formula	symmetry	functional	result	experimental value
ScSi (scandium monosilicide)	Pnma	r2SCAN	electron phonon coupling lambda 0.22; three lowest branches share of lambda 17 %; superconducting temperature 0.00 K; superconducting temperature anisotropic 0.00 K; Sommerfeld coefficient with phonon enhancement 2.6 mJ/(K² mol of formula units); states of both spins at Fermi level 0.45 per eV per atom	-
intermetallic Co₃Ir	Pmm2	PBEsol	electron phonon coupling lambda (carriers by spin, minority) 0.42; transport electron phonon coupling (carriers by spin, minority) 0.45	-
VIr3	Pm-3m	r2SCAN	electron phonon coupling lambda 0.29; three lowest branches share of lambda 22 %; superconducting temperature 0.00 K; superconducting temperature anisotropic 0.00 K; Sommerfeld coefficient with phonon enhancement 5.1 mJ/(K² mol of formula units); states of both spins at Fermi level 0.42 per eV per atom	-
TaW3	Immm	r2SCAN	electron phonon coupling lambda 0.16; three lowest branches share of lambda 29 %; superconducting temperature 0.00 K; superconducting temperature anisotropic 0.00 K; Sommerfeld coefficient with phonon enhancement 3.6 mJ/(K² mol of formula units); states of both spins at Fermi level 0.33 per eV per atom	-
intermetallic NbPd₂	Immm	r2SCAN	electron phonon coupling lambda 0.40; three lowest branches share of lambda 44 %; superconducting temperature 0.31 K; superconducting temperature anisotropic 0.58 K; superconducting temperature by McMillan's formula 0.35 K; superconducting temperature by Allen and Dynes formula 0.35 K	-
molybdenum rhodium phosphide (MoRhP)	Pnma	r2SCAN	electron phonon coupling lambda 0.30; three lowest branches share of lambda 19 %; superconducting temperature 0.00 K; superconducting temperature anisotropic 0.00 K; Sommerfeld coefficient with phonon enhancement 3.1 mJ/(K² mol of formula units); states of both spins at Fermi level 0.33 per eV per atom	-
intermetallic LaMg₂Ni	Cmcm	r2SCAN	electron phonon coupling lambda 0.53; three lowest branches share of lambda 39 %; superconducting temperature 1.0 K; superconducting temperature anisotropic 1.2 K; superconducting temperature by McMillan's formula 1.2 K; superconducting temperature by Allen and Dynes formula 1.2 K	-
intermetallic ZrOs	Pm3̄m	PBEsol + SOC	electron phonon coupling lambda 0.13; three lowest branches share of lambda 44 %; superconducting temperature 0.00 K; superconducting temperature anisotropic 0.00 K; Sommerfeld coefficient with phonon enhancement 1.1 mJ/(K² mol of formula units); states of both spins at Fermi level 0.21 per eV per atom	superconducting temperature 1.5 K
yttrium ruthenium aluminum germanide (Y₂RuAl₄Ge₂)	I4/mmm	r2SCAN	electron phonon coupling lambda 0.40; three lowest branches share of lambda 16 %; superconducting temperature 0.38 K; superconducting temperature anisotropic 0.69 K; superconducting temperature by McMillan's formula 0.44 K; superconducting temperature by Allen and Dynes formula 0.45 K	-
Zr₅CSb₃	P6₃/mcm	r2SCAN	electron phonon coupling lambda 0.70; three lowest branches share of lambda 8 %; superconducting temperature 4.9 K; superconducting temperature anisotropic 5.6 K; superconducting temperature by McMillan's formula 5.5 K; superconducting temperature by Allen and Dynes formula 5.7 K	-
zirconium telluride (ZrTe₄)	P4/mcc	PBEsol + SOC	electron phonon coupling lambda 0.28; three lowest branches share of lambda 26 %; superconducting temperature 0.00 K; superconducting temperature anisotropic 0.00 K; Sommerfeld coefficient with phonon enhancement 4.6 mJ/(K² mol of formula units); states of both spins at Fermi level 0.31 per eV per atom	-
Cu₃Si (tricopper silicide)	I4/mmm	r2SCAN	electron phonon coupling lambda 0.26; three lowest branches share of lambda 32 %; superconducting temperature 0.00 K; superconducting temperature anisotropic 0.00 K; Sommerfeld coefficient with phonon enhancement 3.2 mJ/(K² mol of formula units); states of both spins at Fermi level 0.27 per eV per atom	-
intermetallic Y₃NiPt₂Zn₃	P6̄2m	r2SCAN	electron phonon coupling lambda 0.60; three lowest branches share of lambda 23 %; superconducting temperature 2.0 K; superconducting temperature anisotropic 2.0 K; superconducting temperature by McMillan's formula 2.2 K; superconducting temperature by Allen and Dynes formula 2.2 K	-
Sc2Ga2Te	R-3m	PBEsol + SOC	electron phonon coupling lambda 0.14; three lowest branches share of lambda 24 %; superconducting temperature 0.00 K; superconducting temperature anisotropic 0.00 K; Sommerfeld coefficient with phonon enhancement 2.6 mJ/(K² mol of formula units); states of both spins at Fermi level 0.20 per eV per atom	-
intermetallic MgAu₂Ga	P6₃/mmc	PBEsol + SOC	electron phonon coupling lambda 0.29; three lowest branches share of lambda 20 %; superconducting temperature 0.00 K; superconducting temperature anisotropic 0.00 K; Sommerfeld coefficient with phonon enhancement 2.7 mJ/(K² mol of formula units); states of both spins at Fermi level 0.22 per eV per atom	-
niobium germanide (Nb₅Ge)	Cmmm	r2SCAN	electron phonon coupling lambda 0.56; three lowest branches share of lambda 32 %; superconducting temperature 2.1 K; superconducting temperature anisotropic 2.1 K; superconducting temperature by McMillan's formula 2.4 K; superconducting temperature by Allen and Dynes formula 2.4 K	-